DFT results

When Ba3 La4 O9 (space group No. 146) is calculated with r2SCAN, the unit cell volume (hexagonal axes) is 949.9 Å³, the number of atoms in the cell is 48 and the volume per atom is 19.79 Å³.
We ran r²SCAN+U on K1 O12 Th2 V3 (space group No. 15) and found that its unit cell volume (72 atoms) is 1053 Å³.
When Li2 Lu1 Mg1 (space group No. 225) is calculated with MACE-MPA-0 (machine-learned potential), the cell volume V (16 atoms) is 355.9 Å³.
We ran MACE-MPA-0 (machine-learned potential) on MgCdSe2 (space group I-42d) and found that its volume of the unit cell (16 atoms) is 457.3 Å³.
When Li1 N3 (space group No. 12) is calculated with r2SCAN, the unit cell volume (Z = 2) is 85.52 Å³ and the volume per atom is 10.69 Å³.
We ran PBEsol on Ag1 Na3 S1 Sb4 Se7 (space group No. 8) and found that its unit-cell volume (Z = 2) is 777.8 Å³ and its volume per atom is 24.31 Å³.
We ran optB88-vdW on montroydite (HgO) (space group No. 62) and found that its unit cell volume is 135.3 Å³ and its number of formula units Z is 4.
When Hf1 N2 Ti1 (space group No. 123) is calculated with PBE, the conventional cell volume is 129.1 Å³ and the number of atoms in the cell is 12.
When Ga1 Mg2 Pt1 (space group No. 216) is calculated with r2SCAN, the cell volume V (16 atoms) is 256.6 Å³.
We ran PBEsol on B4 Co2 Mn1 (space group No. 71) and found that its unit-cell volume is 104.5 Å³, its number of atoms in the cell is 14 and its volume per atom is 7.462 Å³.
When Co1 Cu3 Ni3 (space group No. 8) is calculated with PBEsol, the unit-cell volume (Z = 2) is 151.5 Å³.
We ran r²SCAN+D3(BJ) on Hf1 Pt1 S4 (space group No. 12) and found that its cell volume (Z = 2) is 248.9 Å³.
When TiNbWN3 (space group Cm) is calculated with PBEsol, the volume of the unit cell (12 atoms) is 120.0 Å³.
When C (space group No. 227) is calculated with SCAN, the cell volume (8 atoms) is 44.82 Å³ and the volume per atom is 5.603 Å³.
We ran HISS on As8 Ca1 Ga4 Sr5 (space group No. 5) and found that its unit cell volume is 949.9 Å³, its number of formula units Z is 2 and its volume per atom is 26.39 Å³.
When Cu4 Ni2 Zr3 (space group No. 189) is calculated with r2SCAN, the conventional cell volume is 134.4 Å³ and the number of formula units Z is 1.
When Ruddlesden-Popper Ba₂RuO₄ is calculated with SevenNet-l3i5 (machine-learned potential), the unit cell volume (14 atoms) is 222.1 Å³ and the volume per atom is 15.87 Å³.
When Cl1 Li1 (space group No. 194) is calculated with r2SCAN, the volume of the conventional unit cell (4 atoms) is 66.72 Å³.
When B1 Fe1 Ni1 (space group No. 69) is calculated with MACE-MPA-0 (machine-learned potential), the conventional cell volume (24 atoms) is 214.0 Å³.
We ran HSEsol on Pb3 Sc5 (space group No. 193) and found that its unit cell volume is 375.5 Å³ and its number of formula units Z is 2.
We ran SevenNet-l3i5 (machine-learned potential) on CoFePd3Ni3 (space group P-4m2) and found that its cell volume (Z = 1) is 102.7 Å³.
We ran r²SCAN+rVV10 on rock-salt MgSe and found that its unit cell volume (Z = 4) is 162.3 Å³.
When Mo1 N1 W1 (space group No. 129) is calculated with optB88-vdW, the conventional cell volume is 72.96 Å³ and the number of formula units Z is 2.
We ran r2SCAN on MgAlPS (space group Pmc21) and found that its volume of the conventional unit cell is 345.1 Å³ and its number of atoms in the cell is 16.
We ran r2SCAN on Ca1 Se1 (space group No. 194) and found that its unit cell volume (4 atoms) is 106.5 Å³ and its volume per atom is 26.63 Å³.
We ran r2SCAN on Na4 Pb1 S4 (space group No. 114) and found that its volume of the conventional unit cell (Z = 2) is 435.8 Å³.
We ran r²SCAN+rVV10 on RbCdAuSe2 (space group Cmme) and found that its volume of the unit cell is 570.6 Å³ and its number of formula units Z is 4.
When Nb4AsP3 (space group Cm) is calculated with PBE, the unit cell volume (16 atoms) is 262.2 Å³.
We ran PET-MAD-S 1.6 (machine-learned potential) on HfTiC (space group P4/nmm) and found that its unit cell volume (Z = 2) is 77.76 Å³.
We ran rVV10 on Mn1 Ta1 Te2 (space group No. 14) and found that its cell volume is 378.0 Å³, its number of atoms in the cell is 16 and its volume per atom is 23.63 Å³.
When Ga3P2Sb (space group P3m1) is calculated with r2SCAN, the conventional cell volume (6 atoms) is 137.6 Å³.
When C5 Ti1 V4 (space group No. 166) is calculated with r2SCAN, the conventional cell volume (hexagonal axes) is 273.7 Å³ and the number of formula units Z is 3.